Computed values

## CsNaLu2Te4 (Cmcm)
r2SCAN+rVV10 results
formation energy: -1.37 eV atom⁻¹

## tetragonal IrCoV2Si2 (P-4m2, No. 115), -1% axial strain in the [110] direction
HSE results
atomic volume: 14.0 Å³/atom

## tetragonal RhCoZrMg (P-42m, No. 111)
GGA-PBEsol results
calculated bandgap energy: 0.00 eV

## Hf2Si(101)/ZnSiN2(010) stack
r2SCAN+rVV10 results
remark: this method failed a lab check: work of separation
interfacial work of separation: 2.80 J/m^2

## hexagonal AuPt3LaB (P6/mmm, No. 191)
r²SCAN results
Im ε_inter at ħω = 3 eV: 11
Im ε_inter at ħω = 5 eV: 7.5

## orthorhombic Au2AgMg (Pmmn, No. 59)
r²SCAN results
ħω_p: 7.44 eV
root-mean-square Fermi velocity: 12.0 ×10⁵ m/s
electrical resistivity times electron MFP: 11.2 ×10⁻¹⁶ Ω m²
plasma frequency along the direction where it is lowest: 6.96 eV
maximum plasma energy ħω_p: 8.18 eV
figure of merit ρλ along the optimal transport axis: 9.54 ×10⁻¹⁶ Ω m²

## trigonal Ru2PbBaO6 (P3m1, No. 156)
MACE-MPA-0 (machine-learned potential) results
remark: doubtful: the cell and its end members may not have kept one structure
formation energy referenced to the P63mc phases of BaRuO3 and PbRuO3: 11.46 meV per atom

## Cs2AgNiCl6 (I4/mmm)
HSE results
magnitude of the largest Ni magnetic moment within atomic spheres: 1.60 μ_B
magnitude of the largest Ag magnetic moment within atomic spheres: 0.32 μ_B

## tetragonal In5CoTm (P4/mmm, No. 123)
PBEsol+DMFT at 600 K with a fixed double counting, paramagnetic results
remark: 4f levels left out; 4f moments left out
calculated paramagnetic-phase band gap from dynamical mean-field theory: 0.0 eV
correlation-induced mass enhancement calculated with DMFT: 1.17
Sommerfeld constant per formula unit calculated within DMFT: 6.8 mJ/(mol K²)
largest instantaneous local magnetic moment along one axis from DMFT: 1.37 μ_B
largest long-lived local moment along one axis in paramagnetic DMFT: 0.14 μ_B

## monoclinic HfPN3 (C2/c, No. 15)
r²SCAN results
distance to the convex hull: 0.0 meV per atom
cohesive energy (E_coh): 6.06 eV atom⁻¹
crystal density: 7.72 g cm⁻³
SOC-corrected formation energy: -1.231 eV atom⁻¹

## glassy 58SiO2·42MgO
r2SCAN+rVV10 results
remark: a learned potential made the glass
minimum thermal conductivity κ_min at 300 K from the Cahill model: 1.2 W/(m K)
Cahill-Pohl minimum thermal conductivity at high temperature: 1.4 W/(m K)
compressional wave velocity: 6.59 km s⁻¹
vT: 3.67 km s⁻¹

## monoclinic FeTl3F6 (P2_1/c, No. 14)
r2SCAN+U results
absolute value of the spin moment μS at the Fe site (SOC included): 4.08 μ_B

## MgSi2 (R-3m), on the lattice of MgGe2
HSE results
D(E) averaged from about 0.2 eV below to about 0.2 eV above EF: 0.244 states/eV per atom
average Fermi velocity: 7.684 10⁵ m/s

## rhombohedral Cr2PbRb2O8 (R-3m, No. 166)
r²SCAN results
electron eff. mass (ab plane): 1.3 m_0

## tetragonal Cd2TeSe (I-42d, No. 122), CB electrons
r2SCAN+SOC results
thermoelectric power at 300 K and a carrier density of 1e+18 cm⁻³: -196 uV/K
thermoelectric power at 300 K and a carrier density of 1e+19 cm⁻³: -64 uV/K

## monoclinic ZnCsAsTe3 (P2_1/m, No. 11)
r2SCAN+rVV10 results
As 4p orbital occupancy per atom: 2.9
VBM-referenced center of mass of the occupied As 4p partial DOS: -3.68 eV
Te 5s orbital occupancy per atom: 1.9
VBM-referenced center of mass of the occupied Te 5s partial DOS: -10.46 eV
Te 5p orbital occupancy per atom: 4.6
VBM-referenced center of mass of the occupied Te 5p partial DOS: -1.87 eV

## cubic Zn3Sc3O (Fd-3m, No. 227)
r²SCAN results
Im ε_inter at ħω = 3 eV: 8.8
Im ε_inter at ħω = 5 eV: 9.7

## tetragonal Mg2NF (I4_1/amd, No. 141)
HSE results
calculated direct band gap: 3.67 eV
calculated band gap including spin-orbit coupling: 3.60 eV

## glassy Zr33.33O66.67, O vacancy
HSE results
remark: this method failed its lab check; a learned potential made the glass; the carrier often lies away from the defect
standard deviation of the (0/-2) trap level above EV among sites: 0.16 eV
standard deviation of the (+1/-2) trap level above EV among sites: 0.11 eV

## monoclinic Cr4Y2Si3C3 (C2/c, No. 15)
r²SCAN results
net magnetization: 0.00 μ_B/atom

## CoSnSe3 (P21/m)
r2SCAN+rVV10 results
intensity reflection coefficient at 450 nm: 42 %
intensity reflection coefficient at 550 nm: 49 %
intensity reflection coefficient at 633 nm: 48 %
intensity reflection coefficient at 650 nm: 48 %

## CH4N3Rb (Pnma)
r2SCAN+rVV10 results
C11: 43.7 GPa
C12: 15.1 GPa
C13: 23.7 GPa
C22: 61.1 GPa
C23: 13.3 GPa
C33: 45.7 GPa

## hexagonal Bi3Ga3Zr10 (P-62m, No. 189)
r²SCAN results
D(EF) with spin-orbit interaction: 0.53 per eV per atom

## tetragonal AuAg3Ca4 (P4/mmm, No. 123)
r²SCAN results
small-sphere absorption in water over the 400–700 nm range: 45 μm²/μm³
small-sphere absorption in water over the 700–1350 nm range: 7.4 μm²/μm³

## MgZnTe2 (Pmn21)
r2SCAN+rVV10 and r2SCAN results
centre wavenumber of the strongest Raman band: 62 1/cm
area percentage of the strongest Raman peak: 28
scattering efficiency of the most intense Raman band: 46 ×10⁻⁹ per cm per sr
total Raman scattering efficiency: 170 ×10⁻⁹ per cm per sr
Tr(ε∞)/3: 6.21

## double perovskite RuTmBa2O6
r²SCAN results
vibrational Helmholtz energy A_vib at 50 K: 54 meV per atom
vibrational Helmholtz energy A_vib at 100 K: 52 meV per atom
vibrational Helmholtz energy A_vib at 200 K: 39 meV per atom
vibrational Helmholtz energy A_vib at 298 K: 18 meV per atom
vibrational Helmholtz energy A_vib at 600 K: -85 meV per atom
vibrational Helmholtz energy A_vib at 1000 K: -279 meV per atom

## diamond (carbon), N interstitial
DD-RSH-CAM results
zero-phonon line for hole capture in charge state -1: 4.22 eV
E_rel (h⁺ capture at q = -1): 0.07 eV
luminescence band maximum for radiative capture of a hole by the defect with charge -1: 4.15 eV
PL band width W(300 K) for hole capture by the -1 state: 0.14 eV

## hexagonal Ta6Ge2P (P-62m, No. 189)
r²SCAN results
formation energy: -0.46 eV atom⁻¹

## triclinic C26H36Cd2N2Se6 (P-1, No. 2)
HSE results
calculated direct band gap: 3.45 eV
calculated band gap including spin-orbit coupling: 3.39 eV

## hexagonal PbCaLi (P-6m2, No. 187)
PBEsol+SOC results
ħω_p,a: 2.2 eV
plasma energy along the c axis: 1.9 eV

## orthorhombic InBiSe (Pnma, No. 62)
r2SCAN+rVV10 results
CBM effective mass: 0.13 m_0

## triclinic selenium (P-1, No. 2), at 1 GPa
HSE06+D3(BJ) results
calculated bandgap energy: 1.59 eV
experimental value: Se (P3121) at ambient pressure: band gap 1.74 eV